DFT results

HfSiGe2 (Amm2)
functional: DFT-r2SCAN
ΔH_f: 0.32 eV per atom

FeCoSi (P-62m)
functional: r²SCAN with spin–orbit coupling
magnetic hardness parameter: 1.02
BH_max limit: 221 kJ/m³
spin contribution to the magnetization: 1.05 T

CsPbPS4 (Pnma)
functional: r²SCAN+rVV10
V_zz(P): 0.66 ×10²¹ V/m²
(V_xx − V_yy)/V_zz at the P site: 0.91

Bi10Ti12O39 (P1)
functional: r²SCANh
ΔH_f: -2.47 eV per atom